{"formula": "cadmium pyroborate", "sg": "P-1", "xc": "DFT-r2SCAN", "elastic stiffness constant C44 [GPa]": 39.9, "elastic stiffness constant C55 [GPa]": 32.6, "elastic stiffness constant C66 [GPa]": 32.6, "elastic stiffness constant C14 [GPa]": -5.8, "elastic stiffness constant C15 [GPa]": 8.2, "elastic stiffness constant C16 [GPa]": -7.8}
{"formula": "PtPd3Rb2O6", "sg": "R-3m", "xc": "DFT-r2SCAN", "magnitude of e²qQ/h at the O site [MHz]": 3.30, "max. NQR freq. (O) [MHz]": 0.873}
{"formula": "SmNd2Rb3Te6", "sg": "C2/m", "xc": "r2SCAN+rVV10", "effective hole mass parallel to b [m0]": 0.39, "mh* (∥ a) [m0]": 0.39, "hole effective mass perpendicular to the ab plane [m0]": 2.3}
{"formula": "Ru2Mg4LiH13", "sg": "P63/mmc", "xc": "DFT-r2SCAN", "G [GPa]": 46.3, "Young's modulus [GPa]": 113, "Poisson's ratio": 0.22, "crystallographic density Dx [g/cc]": 3.07, "bulk modulus under hydrostatic loading [GPa]": 66.5, "universal elastic anisotropy index": 0.07}
{"formula": "Mg2TeSe", "sg": "R3m", "case": "point defect Na_i", "xc": "the study of a defect (r2SCAN+rVV10, against HSE06's band edges)", "defect formation enthalpy at mid-gap EF under the growth conditions most favourable to the defect [eV]": 0.18, "ΔEf of the interstitial (EF at mid-gap, μ of the pure element) [eV]": -0.51}
{"formula": "Al8PAs7", "sg": "R3m", "xc": "PET-OMat-S (machine-learned potential)", "lowest optical phonon frequency at Γ (imaginary shown as negative) [cm-1]": 37.04, "lattice thermal conductivity (κxx + κyy + κzz)/3 at 300 K [W/m·K]": 48.11, "κL (⊥ c, 300 K) [W/m·K]": 53.90, "κL along the c axis at 300 K [W/m·K]": 36.54, "mean phonon thermal conductivity κph at 300 K, excluding phonon-isotope scattering [W/m·K]": 48.11}
{"formula": "SnBSe3", "sg": "P1", "xc": "r2SCAN+rVV10", "remark": "without LO-TO splitting", "highest optical phonon frequency at Γ [cm-1]": 645}
{"formula": "MgCoMn3O8", "sg": "R-3m", "xc": "r2SCAN+U", "electron mass m* in the basal (ab) plane [m0]": 1.4, "electron effective mass along the c axis [m0]": 2.0}
{"formula": "film of WC-type MoP(10-10) on cubic IrP3(110)", "xc": "r2SCAN+rVV10", "shortest distance across the interface [Å]": 2.22, "interfacial dipole energy [eV]": 1.05}
{"formula": "barium yttrium oxide", "sg": "Pnma", "case": "point defect Cl_O, direct coordinates 0.38 0.25 0.52, Wyckoff symbol 4c", "xc": "DFT-HSE06", "(+/0) defect level above the top of the valence band [eV]": 4.82, "(+/0) defect level below the bottom of the conduction band [eV]": 0.03}
{"formula": "CuAgRb2Cl4", "sg": "Fddd", "xc": "r2SCAN+rVV10", "electron density-of-states effective mass [m0]": 0.44, "effective density of states at the conduction band edge at 300 K [cm⁻³]": 7.3e+18, "CB1–CB2 separation [eV]": 0.85, "effective mass of holes [m0]": 29, "hole density-of-states effective mass [m0]": 20, "effective valence band density of states (300 K) [cm⁻³]": 2.3e+21}
{"formula": "sulvanite-type copper niobium selenide", "xc": "SCAN", "volume per atom [Å³ per atom]": 22}
{"formula": "Zr2Ba2AsP", "sg": "Imma", "xc": "r2SCAN+rVV10", "D(E) averaged from about 0.4 eV below to about 0.4 eV above EF [states/eV per atom]": 0.745}
{"formula": "Li7TaO6", "sg": "R3", "case": "+2.4% uniaxial strain along [0001], other dimensions held", "xc": "DFT-HSE06", "calculated direct gap Eg,dir [eV]": 6.269}
{"formula": "AgPtLa", "sg": "Pnma", "xc": "DFT-r2SCAN", "elastic stiffness constant C11 [GPa]": 131, "elastic stiffness constant C12 [GPa]": 80.9, "elastic stiffness constant C13 [GPa]": 60.7, "elastic stiffness constant C22 [GPa]": 127, "elastic stiffness constant C23 [GPa]": 80.9, "elastic stiffness constant C33 [GPa]": 137}
{"formula": "LaPdBi", "sg": "F-43m", "case": "holes", "xc": "HSE06 + spin-orbit coupling", "maximum S²σ/τ at 300 K [×10¹⁰ W/(m K² s)]": 3.6, "maximum S²σ/τ at 600 K [×10¹⁰ W/(m K² s)]": 9.4, "maximum S²σ/τ at 900 K [×10¹⁰ W/(m K² s)]": 16}
{"formula": "Li3Nd2YSe6", "sg": "C2/m", "xc": "DFT-r2SCAN", "hole effective mass perpendicular to the ab plane [m0]": 0.34, "effective hole mass parallel to b [m0]": 1.9, "mh* (∥ a) [m0]": 1.9}
{"formula": "Zn2BaAs2", "sg": "P-3m1", "xc": "DFT-HSE06", "calculated direct gap Eg,dir [eV]": 1.168}
{"formula": "AlGaO3", "sg": "Pna21", "case": "600 K", "xc": "DFT-r2SCAN", "heat-carrier mean free path (median) [nm]": 3.9, "median group velocity of heat-carrying phonons [km/s]": 3.7, "κ-weighted median phonon relaxation time [ps]": 0.96}
{"formula": "Al2GaTe3", "sg": "C2/m", "xc": "r2SCAN+rVV10", "conduction-band mass along the layers [m0]": 0.41, "electron density-of-states effective mass [m0]": 1.5, "effective density of states at the conduction band edge at 300 K [cm⁻³]": 4.6e+19, "CB1–CB2 separation [eV]": 0.00, "effective mass of holes [m0]": 0.66, "in-plane hole effective mass [m0]": 0.87}
{"formula": "La8P3Se4S", "sg": "R-3m", "xc": "r2SCAN+rVV10", "imaginary part of the interband dielectric function at 0.5 eV": 23, "imaginary part of the interband dielectric function at 0.75 eV": 10, "imaginary part of the interband dielectric function at 1 eV": 3.1, "imaginary part of the interband dielectric function at 1.25 eV": 1.5, "imaginary part of the interband dielectric function at 1.5 eV": 0.97, "imaginary part of the interband dielectric function at 2 eV": 1.1}
{"formula": "CrSi2-type Al2W", "case": "(10-10)-oriented surface, top layer W, then 2 Al and, on the other side, top layer 2 Al, then Al", "xc": "DFT-r2SCAN", "azimuthally averaged mean surface stress (tensile > 0) [N/m]": 2.3}
{"formula": "Zn3Pd2PtMg3", "sg": "P-62m", "case": "point defect Zn_Pd^×, 27-atom cell, chemical potentials of the pure elements", "xc": "MACE-MPA-0 (machine-learned potential)", "energy of formation [eV]": 1.1}
{"formula": "SnGe3SSe3", "sg": "I4mm", "xc": "TM", "median energy of optical transitions [eV]": 1.856}
{"formula": "hafnium trisulfide", "sg": "P21/m", "xc": "r2SCAN+D4", "barrier height for layer gliding [meV/Å^2]": 2.77, "interlayer sliding barrier (at the harder gap if there are two) [meV/Å^2]": 2.77}
{"formula": "TlLi2PBr6", "sg": "R-3", "xc": "optPBE-vdW", "formation energy per atom [eV atom⁻¹]": -1.1}
{"formula": "AlAg2BSe4", "sg": "I-4", "xc": "AFQMC on the volume (with the RPA's size correction)", "auxiliary-field QMC bulk modulus B [GPa]": 69, "V0 (AFQMC) [Å³ per atom]": 21.53, "volume correction ΔV/V from AFQMC [%]": -1.5}
{"formula": "PdIrTi", "sg": "Cmcm", "xc": "DFT-r2SCAN", "remark": "metallic, and in good metals electrons carry most of the heat", "B/G": 2.95, "longitudinal wave velocity [km/s]": 5.09, "speed of sound (transverse waves) [km/s]": 2.46, "Debye velocity [km/s]": 2.77, "θD [K]": 336, "minimum lattice thermal conductivity κ_min [W/m·K]": 0.93}
{"formula": "orthorhombic KO(110)/tetragonal NiF2(100) junction", "xc": "r2SCAN+rVV10 with HSE06 band edges", "hole barrier from KO into NiF2 [eV]": 2.18, "electron barrier from NiF2 into KO [eV]": 0.429}
{"formula": "Mo(100)/monolayer ZrS3", "xc": "r2SCAN+rVV10", "remark": "the sheet didn't stay whole", "work of adhesion W_adh for rigid separation [J m-2]": 5.765, "interlayer distance [Å]": 1.706, "WF of the contact [eV]": 3.918, "sheet-induced vacuum level shift [eV]": 0.847}
{"formula": "Ag3PdCa6", "sg": "P21/m", "xc": "DFT-r2SCAN", "shortest Ag–Ag distance [Å]": 2.83, "shortest Pd–Ag bond length [Å]": 2.94, "shortest Ca–Pd bond length [Å]": 2.98, "shortest Ca–Ag bond length [Å]": 2.99}
{"formula": "K2PdBr5", "sg": "I4mm", "xc": "r2SCAN+rVV10", "electron density-of-states effective mass [m0]": 0.93, "effective density of states at the conduction band edge at 300 K [cm⁻³]": 2.3e+19, "separation between the lowest conduction band and the next one of the same spin [eV]": 0.88, "effective mass of holes [m0]": 1.3, "hole density-of-states effective mass [m0]": 2.0, "effective valence band density of states (300 K) [cm⁻³]": 6.9e+19}